Computed values

At the r2SCAN+rVV10 level, AuSn(10-10) (P6_3/mmc) on a ZnSiAs2(100) (I-42d) substrate (remark: this method failed a lab check: work of separation) shows an ideal work of separation of 0.79 J m⁻².